crystal  space group  theory  result
MgGe2  P6/mmm  MS-B86bl  cell volume 57.79 Å³; number of atoms in the cell 3
VMo3Ru4  P-6m2, No. 187  PBEsol  cell volume (Z = 1) 112.4 Å³; volume per atom 14.06 Å³
Ni9Al6Si10  Imm2, No. 44  r2SCAN  cell volume (Z = 2) 654.0 Å³
Ti2Rh  C2/m  HSE06  cell volume (12 atoms) 185.6 Å³
LiMgAuSn  F-43m  MACE-MPA-0 (machine-learned potential)  cell volume 299.2 Å³; number of atoms in the cell 16
Ba10Al3Ge7  P63/mcm, No. 193  r2SCAN  cell volume (Z = 2) 1380 Å³
Sr3CaTe4  Cmmm  PBEsol+D3(BJ)-ATM  cell volume 533.6 Å³; number of formula units Z 2
AgCuGeS3  Cm, No. 8  SevenNet-l3i5 (machine-learned potential)  cell volume 249.1 Å³; number of atoms in the cell 12; volume per atom 20.75 Å³
Sn3Si5  Pm, No. 6  PET-OMAD-S (machine-learned potential)  cell volume 199.1 Å³; number of formula units Z 1
Fe5Pd  P-3m1, No. 164  EAM (force field)  cell volume (Z = 1) 74.91 Å³; volume per atom 12.48 Å³
TaVCN  P63mc  HSE06  cell volume (8 atoms) 79.28 Å³
Hf3NbO8  P-4m2, No. 115  PBEsol  cell volume 128.0 Å³; number of atoms in the cell 12
NbSiC2  R3m  PET-OMat-S (machine-learned potential)  cell volume (hexagonal axes, Z = 3) 149.6 Å³
Pt3Ag5  Cmmm, No. 65  EAM (force field)  cell volume 250.2 Å³; number of atoms in the cell 16
Sr3FeSb2O9  C2/m, No. 12  r2SCAN+U  cell volume (30 atoms) 390.0 Å³; volume per atom 13.00 Å³
ScHfIrCu  F-43m, No. 216  PBEsol  cell volume 264.9 Å³; number of atoms in the cell 16
CoSi  F-43m, No. 216  PBE  cell volume (Z = 4) 131.6 Å³
GeAs2Te2Se2  R-3m, No. 166  r2SCAN+D4  cell volume (hexagonal axes) 532.1 Å³; number of atoms in the cell 21
W6PtAl  Pm-3, No. 200  PET-OMAD-S (machine-learned potential)  cell volume (8 atoms) 122.8 Å³
Sr2MnZnO2Te2  Cm, No. 8  PET-OMat-S (machine-learned potential)  cell volume 395.7 Å³; number of atoms in the cell 16; volume per atom 24.73 Å³
fluorite-type PtAl2  -  PET-OMAD-S (machine-learned potential)  cell volume (12 atoms) 204.9 Å³; volume per atom 17.07 Å³
SrPbO3  C2/m, No. 12  r2SCAN+rVV10  cell volume 325.2 Å³; number of formula units Z 4
Mg2GeSn  I4/mmm, No. 139  PET-MAD-S 1.6 (machine-learned potential)  cell volume 167.1 Å³; number of formula units Z 2
Ag2PbTe3  Imm2, No. 44  SOGGA  cell volume 394.4 Å³; number of formula units Z 2; volume per atom 32.87 Å³
IrNiCuAl3  P4mm, No. 99  HSE06  cell volume (Z = 1) 76.43 Å³
Pb4SnSe2Te3  R-3m, No. 166  PBEsol  cell volume (hexagonal axes, Z = 3) 926.6 Å³
Co2Pt3Ni3  Pmmm  MACE-MPA-0 (machine-learned potential)  cell volume 103.6 Å³; number of atoms in the cell 8; volume per atom 12.94 Å³
SnPt2SSe5  Cm, No. 8  PBE+D3(BJ)  cell volume (Z = 2) 381.7 Å³; volume per atom 21.20 Å³
Sr2Ag4Ga2SnSi  C2  HSE06  cell volume (20 atoms) 455.2 Å³
Sc2NiRh3  R-3m, No. 166  r2SCAN  cell volume (hexagonal axes, Z = 3) 278.1 Å³
InGaSb2Se2Te4  Pm, No. 6  rev-vdW-DF2  cell volume (20 atoms) 586.2 Å³
Mg7CdZn56O64  Cm  r2SCAN  cell volume 3039 Å³; number of formula units Z 2